Tm2O3 (Ia-3) by r2SCAN meta-GGA -> density ρ 9.15 g/cc, decomposition energy (negative if stable) -627 meV per atom; vs measured: density = 8.77 g/cm³ (cubic)
monoclinic V4O3F9 (C2), (001) surface plane, outermost layer half a layer of O, subsurface F by r²SCAN+U -> energy of occupied surface states above the valence band maximum 0.18 eV, mean in-plane tensile surface stress -0.7 N/m
chalcopyrite MgSnAs2 by r2SCAN meta-GGA -> density ρ 4.40 g/cc, decomposition energy (negative if stable) -40 meV per atom, energy of cohesion 3.09 eV atom⁻¹
hexagonal Y6FeSb2 (P-62m) by PBEsol+DMFT at 600 K with a fixed double counting, paramagnetic -> gap in the paramagnetic DMFT spectral function 0.0 eV, m*/m_DFT from DMFT 1.16, γ per formula unit (DMFT) 32.7 mJ/(mol K²), maximum instantaneous local moment along a single axis (DMFT) 2.01 μB, maximum persistent local magnetic moment along one axis in the paramagnetic state (DMFT) 0.67 μB
monoclinic Rb3LaDy2Te6 (C2/m) by r²SCAN+rVV10 -> Vzz(La) 2.14 ×10²¹ V/m², lanthanum electric field gradient (EFG) asymmetry parameter 0.11, magnitude of CQ(La) 10.7 MHz, highest zero-field quadrupole resonance frequency of the La nuclei 2.28 MHz
tetragonal NaCa2EuF8 (I4/mmm) by r2SCAN meta-GGA -> formation enthalpy -3.96 eV atom⁻¹
CuHg2AlS4 (I-4) by r2SCAN meta-GGA -> constant-volume specific heat capacity at 298 K 0.291 kJ/(kg K)
rhombohedral scandium aluminate (ScAlO3) (R-3), holes by r²SCAN + spin-orbit coupling -> S at carrier concentration 1e+18 cm⁻³ and T = 900 K 912 μV/K, S at carrier concentration 1e+19 cm⁻³ and T = 900 K 714 μV/K, S at carrier concentration 1e+20 cm⁻³ and T = 900 K 516 μV/K, S at carrier concentration 1e+21 cm⁻³ and T = 900 K 318 μV/K
Bi2TeO5 (100) covered by MnPt (001) by r²SCAN+rVV10 (remark: this method failed a lab check: work of separation) -> work of separation (WoS) 1.99 J m⁻²
cubic Co4Al5Si3 (P-43m) by GAM -> D(E) averaged from about 0.4 eV below to about 0.4 eV above EF 0.643 states/eV per atom, isotropic shear modulus μ (Hill approximation) 54.13 GPa, Hill-averaged Young's modulus 145.3 GPa, highest phonon frequency at q = 0 for the cell used in the calculation 410.6 cm-1, energy relative to the composition-weighted average of CoSi2 and CoAl2 in their Fm-3m forms 25.77 meV per atom, VRH Poisson's ratio 0.342
tetragonal La2MnZnN (P4/mmm) by r2SCAN meta-GGA -> number of electrons in occupied 3d states per Zn atom 9.9, mean energy of the filled zinc 3d states measured from the Fermi level -7.23 eV, number of electrons in occupied 2p states per N atom 4.1, mean energy of the filled nitrogen 2p states measured from the Fermi level -4.01 eV
orthorhombic Ca4NPTe (Cmcm), lattice parameters set to Ca4NAsTe values by r2SCAN meta-GGA -> frequency of the lowest Γ-point optical mode (negative values denote imaginary frequencies) -36.18 cm-1, relative permittivity εr (electronic contribution, averaged over directions) 6.781, n∞ (orientational average) 2.604